Simulation summary

| Formula | Theory | Result |
|---|---|---|
| cubic BaTiO3 | DFT-PBE | volume of the unit cell 65.97 Å³; number of atoms in the cell 5; volume per atom 13.19 Å³ |
| cubic EuF2 | HSEsol | cell volume V 192.7 Å³; number of formula units Z 4; volume per atom 16.06 Å³ |